First-principles data

Formula & Space group & Theory & Interband ε2 (3 eV) & Interband ε2 (5 eV) \\
\hline
MoNi$_{9}$Si$_{2}$ & P4/mmm & DFT (r2SCAN) & 15 & 8.2 \\
Y$_{7}$Rh$_{2}$Se$_{2}$ & Imm2 & DFT (r2SCAN) & 10 & 7.7 \\